| crystal | symmetry | case | functional | remark | result |
|---|---|---|---|---|---|
| TiV2O6 | Cm | - | HSE06 hybrid DFT | - | calculated least direct gap 2.64 eV |
| Ag2In2Te3S | C2 | - | r²SCAN+rVV10 | - | bulk modulus 45 GPa |
| LuIn3 | Pm-3m | - | r2SCAN meta-GGA | - | field gradient Vzz (Lu) 0.00 ×10²¹ V/m²; field gradient Vzz (In) 11.8 ×10²¹ V/m²; field gradient's asymmetry (In) 0.00; quadrupole coupling size (In) 220 MHz; highest NQR line (In) 36.6 MHz |
| Ba4Zr3O10 | I4/mmm | substitutional Dy impurity at the Ba site, Wyckoff site 4e at 0, 0, 0.3, growth conditions giving the lowest defect formation energy | r²SCAN with HSE06 band edges | further charges may be stable | formation energy with Fermi level at valence band top (charge +1) -2.66 eV; formation energy with Fermi level at valence band top (charge 0) 2.02 eV |